First-principles data

At the r2SCAN level, CeYBiO2 (I4mm) shows an absorption cross section per unit volume of a small sphere in water from 400 to 700 nm of 20 μm²/μm³ and an absorption cross section per unit volume of a small sphere in water from 700 to 1350 nm of 14 μm²/μm³.
According to r2SCAN, YPdAl11 (C2/m) has an absorption cross section per unit volume of a small sphere in water from 400 to 700 nm of 7.4 μm²/μm³ and an absorption cross section per unit volume of a small sphere in water from 700 to 1350 nm of 1.8 μm²/μm³.
According to r2SCAN, LaNiZn (C2/m) has an absorption cross section per unit volume of a small sphere in water from 400 to 700 nm of 16 μm²/μm³ and an absorption cross section per unit volume of a small sphere in water from 700 to 1350 nm of 5.5 μm²/μm³.
According to r2SCAN, VNiZn2 (P4/mmm) has an absorption cross section per unit volume of a small sphere in water from 400 to 700 nm of 11 μm²/μm³ and an absorption cross section per unit volume of a small sphere in water from 700 to 1350 nm of 4.1 μm²/μm³.